## SrSbO₂Cl (space group Cmcm, No. 63)
r2SCAN meta-GGA results
magnitude of e²qQ/h at the Sb site: 404 MHz
highest Sb NQR frequency: 120 MHz
electric field gradient Vzz at O: 6.43 ×10²¹ V/m²
EFG asymmetry (O): 0.71
magnitude of e²qQ/h at the O site: 3.98 MHz
highest O NQR frequency: 1.10 MHz

## V₇Sn (space group I4/mmm, No. 139), chromium atom occupying a vanadium lattice site (8-fold site), site fraction 1/28
DFT-LDA results
near-Fermi-level density of states (DOS, window half-width ≈ 0.4 eV): 1.219 states/eV per atom